tetragonal PdLaGeSi₂ (I4mm) by r²SCAN -> resistivity times mean free path along worst axis 51.2 ×10⁻¹⁶ Ω m²
cubic ordered GaSb₀.₁₂₅As₀.₈₇₅ (F4̄3m), conduction electrons by r2SCAN with spin–orbit coupling (remark: The undoped crystal's own electrons and holes change the coefficient by 10 μV/K or more up to 10¹⁸ per cm³ at 900 K, and the second set's often at heavier doping and lower temperature too. Those values hang on the gap, and on giving electrons and holes the same relaxation time. r2SCAN usually makes a gap too narrow. HSE06 gives these bands a gap of 0.83 eV) -> Seebeck coefficient at 300 K (doping 1e+18 per cm³) -123 μV/K, Seebeck coefficient at 300 K (doping 1e+19 per cm³) -41 μV/K
orthorhombic CdRb₂CsF₅ (Immm), -0.75% biaxial strain parallel to (100) by HSE06 -> volume 21 Å³/atom
tetragonal AgPtNaGe₂ (I4̄m2) by HSE06 -> volume 20 Å³/atom
tetragonal VGdO₄ (P4/nbm) by r²SCAN -> electrons per atom (filled shells, O 2p) 4.8, band centre from the valence band top (filled shells, O 2p) -2.47 eV
C15 Laves phase Pt₂Ba by PBEsol with spin–orbit coupling -> phonon-limited resistivity at 300 K 30 μΩ cm
HfSSe, nanosheet, bilayer, parallel stacking, Se over S by r2SCAN+D3(BJ) -> lattice constant a 3.685 Å, mean distance to the nearest neighbour 2.579 Å, height between the outermost atoms 9.614 Å, spacing of the two layers' centres 6.630 Å
orthorhombic FeZnAg₂F₇ (Imma) by r2SCAN+U -> distance to the next valence band of its spin 0.00 eV
triclinic C₂₀H₁₈N₂O₆ (P1̄) by HSE06 -> theoretical band gap 0.7 eV
SrPb2Te3 (P-3m1) by HSE06 -> lattice constant a 4.658 Å, lattice constant c 11.40 Å, density 6.860 g/cm³, mean distance to the nearest neighbour 3.283 Å
rhombohedral MgBa₂C₆O₆N₆ (R3̄), conduction electrons by HSE06 with spin–orbit coupling -> Seebeck coefficient at 300 K (doping 1e+18 per cm³) -647 μV/K, Seebeck coefficient at 300 K (doping 1e+19 per cm³) -449 μV/K, Seebeck coefficient at 300 K (doping 1e+20 per cm³) -255 μV/K, Seebeck coefficient at 300 K (doping 1e+21 per cm³) -92 μV/K
trigonal In₂Au₂Sb (P3m1) by PET-OMAD-S (machine-learned potential) -> volume 24 Å³/atom
orthorhombic In₅Ag₈Ni (Amm2) by r²SCAN -> longest distance from Ni to its first shell of neighbours 3.111 Å
BaBr2·2H2O (C2/c) by r²SCAN -> isochoric specific heat at 298 K 0.442 J/(g K)
tetragonal BiLaOSe₂ (P4/nmm), conduction electrons by r2SCAN with spin–orbit coupling (remark: The undoped crystal's own electrons and holes change the coefficient by 10 μV/K or more up to 10¹⁹ per cm³ at 600 K and up to 10¹⁹ at 900 K, and the second set's often at heavier doping and lower temperature too. Those values hang on the gap, and on giving electrons and holes the same relaxation time. r2SCAN usually makes a gap too narrow. HSE06 gives these bands a gap of 0.44 eV) -> Seebeck coefficient at 600 K (doping 1e+18 per cm³) -196 μV/K, Seebeck coefficient at 600 K (doping 1e+19 per cm³) -281 μV/K, Seebeck coefficient at 600 K (doping 1e+20 per cm³) -122 μV/K, Seebeck coefficient at 600 K (doping 1e+21 per cm³) -44 μV/K
Na2GeO3 (Cmc21) by r²SCAN -> refractive indices for light polarised (along a) 1.594, refractive indices for light polarised (along b) 1.601, refractive indices for light polarised (along c) 1.617; vs measured: refractive index 1.59 (orthorhombic, at 589 nm)
Ag5Ga2Al2 (C2/m) by r²SCAN -> nearest neighbours (Ag–Ga) 2.69 Å, nearest neighbours (Ag–Al) 2.72 Å
trigonal InGeTe₃ (P3̄1m) by r2SCAN+rVV10 -> rms displacement along one axis at 298 K (In) 0.140 Å, rms displacement along one axis at 298 K (Ge) 0.118 Å, rms displacement along one axis at 298 K (Te) 0.125 Å
orthorhombic Cu₃MgB (Amm2) by HSE06 -> volume 13 Å³/atom
tetragonal ordered Sr₀.₅Ca₀.₅O (I4₁/amd), V_Ca, under the most favorable growth conditions for the defect by r2SCAN with HSE06 band edges -> formation energy with Fermi level at valence band top (charge +2) 3.20 eV, formation energy with Fermi level at valence band top (charge -1) 3.90 eV, formation energy with Fermi level at valence band top (charge -2) 5.22 eV
cubic AuSr₂Sb (Fm3̄m) by r²SCAN -> volume 31 Å³/atom
tetragonal Al₂PtIrLa(001) surface (P4/nmm), La-terminated, with Al beneath and, on the other side, Pt-terminated, with 2 Al beneath by r²SCAN -> mean surface energy 1.54 J/m², mean tensile surface stress averaged over directions 0.9 N/m
orthorhombic HgSrSb₂O₇ (Imma), gap: G0W0, wavelength: 589, thickness: 500 by r2SCAN with independent particles and G0W0's gap, where absorption reaches 1 per μm (remark: by direct transitions alone, 0.91 eV above the indirect gap) -> photon energy at which absorption reaches 1 per μm 4.14 eV
hexagonal SiP₂O₇ (P6₃/m) by PBEsol (remark: without LO-TO splitting) -> highest zone-center phonon frequency 1260 cm-1; vs measured: SiP2O7 (cubic, Pa-3): highest zone-centre phonon 1234 cm⁻¹ (polycrystal, Ag mode, Raman spectroscopy)
Y2Pt4In3Sn (P-4m2) by r²SCAN -> colour CIELAB (L*) 75, colour CIELAB (a*) 3, colour CIELAB (b*) 3, colour CIELAB (C*) 4
orthorhombic VInO₄ (Cmcm), v_O, at (0, 0.25, 0.05), Wyckoff 8f by HSE06 -> transition level above valence band (+1/0) 3.26 eV, transition level below conduction band (+1/0) 1.45 eV, transition level above valence band (0/-1) 3.51 eV, transition level below conduction band (0/-1) 1.20 eV
orthorhombic Rh₆VMg₅ (Cmmm) by r²SCAN -> bulk modulus 141 GPa
LaAl(PO4)2 (P-3) by r²SCAN -> highest polar longitudinal frequency 1192 cm-1
Hf6FeCo5 (Immm) by r²SCAN -> states at the Fermi level 0.39 per eV per atom
monoclinic NiTmO₃ (P2₁/c) by HSE06 (remark: 4f levels left out) -> theoretical least direct gap 1.39 eV
tetragonal ZnPt₅As (P4/mmm) by r²SCAN -> electron phonon coupling lambda 0.39, three lowest branches share of lambda 41 %, superconducting temperature 0.13 K, superconducting temperature anisotropic 0.17 K, superconducting temperature by McMillan's formula 0.16 K, superconducting temperature by Allen and Dynes formula 0.16 K
trigonal Zn₂PbF₆ (P3̄1m) by r2SCAN shifted to the HSE06 gap with spin–orbit coupling -> refractive index at 589 nm (across c) 1.65, refractive index at 589 nm (along c) 1.66